Task: estimate the r2SCAN meta-GGA result for Ba$_2$Zn$_2$As$_2$O [P6$_3$/mmc, No. 194].
Answer: ω$_{LO}$,max 457 1/cm

Task: estimate the r2SCAN meta-GGA result for TaWMoCr [F$\bar{4}$3m, No. 216].
Answer: lightness (L*) 79, colour parameter a* 2, CIE 1976 b* coordinate -3 and C* (CIELAB color) 3

Task: estimate the r2SCAN meta-GGA result for Mg6IrGa2 [P-62m].
Answer: V$_{zz}$ at the Ga nucleus 7.92 ×10²¹ V/m², EFG asymmetry parameter η at the Ga site 0.00, magnitude of C$_Q$(Ga) 32.7 MHz and highest Ga NQR frequency 16.4 MHz

Q: What does PBEsol+DMFT give for Ca$_2$MoO$_4$ [Cmce, No. 64] (at 8 GPa)?
A: The largest lasting magnetic moment of any d shell in the paramagnetic regime is 0.666 μ_B, the highest instantaneous on-site magnetic moment of the d electrons is 1.791 μ_B and the quasiparticle mass enhancement is 1.735.

Task: estimate the HSE06 + SOC result for CdGa$_4$Sb$_4$Se [R3m, No. 160].
Answer: intrinsic conductivity normalised by the relaxation time τ at 300 K 6e-06 ×10¹⁸ per Ω m s, intrinsic conductivity normalised by the relaxation time τ at 600 K 0.0053 ×10¹⁸ per Ω m s and intrinsic conductivity normalised by the relaxation time τ at 900 K 0.066 ×10¹⁸ per Ω m s

Q: What does r2SCAN meta-GGA give for Hf$_3$Be$_5$Si [P$\bar{6}$m2, No. 187]?
A: The mass density is 8.43 g cm⁻³, the E$_{hull}$ (compound itself excluded from the hull) is 45 meV/atom, the cohesive energy of the solid is 5.13 eV per atom and the total DOS at the Fermi energy is 0.28 per eV per atom.

Q: What does G0W0 with spin-orbit coupling give for TiPdPb [Fmm2]?
A: The theoretical band gap is 0.25 eV.

Q: What does r2SCAN shifted to the HSE06 gap give for TlAgO(SeO$_4$) [C2/c, No. 15]?
A: The theoretical onset energy in excess of the band gap E$_g$ is 0.17 eV, the E$_{onset}$ (direct absorption, α = 10/μm) is 4.15 eV, the coefficient of direct absorption for 589 nm light is 0.80 per μm and the ideal solar cell efficiency for a 0.5 μm thick absorber with direct absorption only is 16.7 %.

Task: estimate the r2SCAN meta-GGA result for Ca$_2$RuAgN [P4/mmm, No. 123].
Answer: B$_0$ 83 GPa

Q: What does r2SCAN+rVV10 give for monoclinic Br4K2RbTl [P2/m]?
A: The minimum K–Br interatomic distance is 3.26 Å, the minimum Tl–Br interatomic distance is 3.34 Å and the minimum Rb–Br interatomic distance is 3.37 Å.

Q: What does r2SCAN meta-GGA give for Y$_{11}$Sb$_5$O$_{28}$ [Pm, No. 6]?
A: The E$_{hull}$ (compound itself excluded from the hull) is 18 meV/atom.

Task: estimate the r2SCAN+rVV10 shifted to the HSE06 gap result for NaTlIn$_2$I$_4$ [P2/m, No. 10].
Answer: theoretical onset energy in excess of the band gap E$_g$ 0.23 eV, E$_{onset}$ (direct absorption, α = 10/μm) 3.01 eV, coefficient of direct absorption for 589 nm light 0.90 per μm and ideal solar cell efficiency for a 0.5 μm thick absorber with direct absorption only 18.1 %

Q: What does r2SCAN meta-GGA give for CaAu6Zn3 [P1]?
A: The lightness (L*) is 87, the colour parameter a* is 3, the CIE 1976 b* coordinate is 11 and the C* (CIELAB color) is 12.

Task: estimate the r2SCAN+U result for NbV$_3$O$_4$(PO$_4$)$_4$ [Pm, No. 6].
Answer: B$_0$ 57 GPa

Q: What does r2SCAN + SOC give for holes in MgZnSe2 [Pmc21]?
A: The Seebeck coefficient α for a doping density of 1e+18/cm³ at 900 K is 707 μV/K, the Seebeck coefficient α for a doping density of 1e+19/cm³ at 900 K is 509 μV/K, the Seebeck coefficient α for a doping density of 1e+20/cm³ at 900 K is 314 μV/K and the Seebeck coefficient α for a doping density of 1e+21/cm³ at 900 K is 141 μV/K.

Task: estimate the r2SCAN meta-GGA result for cubic antiperovskite Mg$_3$SbN.
Answer: net magnetic moment μ 0.00 μ_B/atom